First-principles data

r²SCAN with the coupling to phonons gives ScZr6N8 (space group Fm-3m) a Sommerfeld coefficient γ in r2SCAN, with any correction for spin-orbit coupling of 8.08 mJ/(mol K²).

r²SCAN+rVV10 gives tetragonal As4 Cd2 Si1 Sn1 (space group I-42m) a states at the Fermi level of 0.015 per eV per atom.

MACE-MPA-0 (machine-learned potential) gives cubic Cr1 O6 Pb1 Sn1 Sr1 (space group F-43m) (remark: without LO-TO splitting) a highest zone-center phonon frequency of 709 cm-1.

r²SCAN+rVV10 predicts that Ag2HgGeTe2Se2 (space group C2) (remark: may be too low, without LO-TO splitting) has a highest phonon frequency of 271 cm-1.

r2SCAN meta-GGA gives monoclinic Al2 P4 Sr3 (space group C2/c) a highest polar longitudinal frequency of 429 cm-1.

r2SCAN meta-GGA gives monoclinic Cu5 In2 S7 (space group C2) an elastic constant (C11) of 114 GPa, an elastic constant (C12) of 71.4 GPa, an elastic constant (C13) of 56.0 GPa, an elastic constant (C22) of 97.6 GPa, an elastic constant (C23) of 72.8 GPa and an elastic constant (C33) of 113 GPa.

r2SCAN meta-GGA predicts that the (100) surface of tetragonal S2 Sr1 (space group I4/mcm) (terminated by S over Sr) has a surface energy of 0.66 J/m2.

r2SCAN meta-GGA gives ErMg2 Laves phase a mean Bader basin volume (Er) of 25.8 Å³ and a mean Bader basin volume (Mg) of 19.7 Å³.